Calculations on Lu2SnS5 (Imm2) with r2SCAN meta-GGA yield a conventional cell volume of 400.5 Å³ and a number of atoms in the cell of 16.
Calculations on Cs2BaV3F12 (C2/m) with r²SCAN+U yield a unit cell volume of 609.8 Å³ and a number of formula units Z of 2.
Calculations on La₄SnPb₃O₄ (No. 107) with r2SCAN meta-GGA yield a cell volume of 577.6 Å³ and a number of formula units Z of 2.
Calculations on PbSnZr₂O₆ (No. 123) with revPBE yield a unit cell volume of 148.1 Å³, a number of formula units Z of 1 and a volume per atom of 14.81 Å³.
Calculations on MoW₃ (No. 123) with AM05 yield a unit cell volume of 62.58 Å³ and a number of formula units Z of 1.
With PET-OMAD-S+D3(BJ) (machine-learned potential), we obtain for CdSbBr (No. 11) (remark: doubtful: this method may have relaxed the cell to another structure than the given one) a cell volume (Z = 2) of 172.7 Å³ and a volume per atom of 28.78 Å³.
With DFT (PBEsol), we obtain for TaMo (Pm-3m) a volume of the unit cell (2 atoms) of 32.61 Å³.
With OFR2, we obtain for Cu₂Al₃ (No. 164) a unit cell volume (Z = 1) of 72.13 Å³ and a volume per atom of 14.43 Å³.